Calculated properties

gadolinium bismuth oxide (Gd$_3$BiO$_7$) [Cmcm] / r2SCAN / rms atomic displacement of gadolinium per Cartesian direction at 0 K: 0.032 angstrom / rms atomic displacement of bismuth per Cartesian direction at 0 K: 0.026 angstrom / rms atomic displacement of oxygen per Cartesian direction at 0 K: 0.058 angstrom
Sr3CoRuO6 [C2/c], at 300 K / r²SCAN+U / phonon thermal conductivity: 3.1 W/m-K / lattice thermal conductivity without isotope scattering: 3.2 W/m-K / κ$_{ph}$ with boundary scattering for 100 nm grains: 2.4 W/m-K / lattice thermal diffusivity (D$_{lat}$): 1.2 mm²/s / constant-volume heat capacity: 2.55 MJ/(m³ K) / anharmonic linewidth/frequency (heat-capacity-weighted, %): 3.0
TiTe$_3$ (titanium tritelluride) [P2$_1$/m] / r²SCAN+rVV10 / mean density of states in a window of roughly ±0.2 eV centred on E$_F$: 0.328 states/eV per atom
copper scandium hafnium selenide (CuScHfSe$_4$) [Imma], electrons as charge carriers / HSE06 + spin-orbit coupling / S (300 K, doping 1e+18 cm⁻³): -325 μV/K / S (300 K, doping 1e+19 cm⁻³): -147 μV/K / S (300 K, doping 1e+20 cm⁻³): -45 μV/K